Calculated properties

We ran r2SCAN with HSE06 band edges on terbium on the zirconium site in orthorhombic ZWP (remark: further charges may be stable) and found that its unpaired electrons outside 4f shells (charge 0) is 1 and its unpaired electrons outside 4f shells (charge -1) is 0.00.
We ran r2SCAN+rVV10 with HSE06 band edges on zirconium on the holmium site in CsHoZnTe3 (#63) and found that its unpaired electrons outside 4f shells (charge +1) is 0.00, its unpaired electrons outside 4f shells (charge 0) is 1 and its unpaired electrons outside 4f shells (charge -1) is 2.